[GGA-PBEsol] Pb2CdSe3 [P-3m1], (10-10) surface, 7.3 Å film: calculated band gap = 0.85 eV
[r²SCAN] GdK2O8P2Rb [P-3m1, trigonal]: gap slope with pressure = 27.6 meV/GPa, calculated gap slope with log volume = -1.28 eV, calculated least direct gap slope with log volume = -1.69 eV, log moment slope with log volume = 0.01, hydrostatic bulk modulus = 46.2 GPa
[r²SCAN] CuSnTi [I4/mmm, tetragonal]: colour CIELAB (L*) = 75, colour CIELAB (a*) = 2, colour CIELAB (b*) = 8, colour CIELAB (C*) = 8
[r²SCAN+rVV10 with HSE06 band edges] P-3m1 CaMg2Bi2(0001) on Fm-3m K2Se(111): valence offset (film less substrate) = 2.25 eV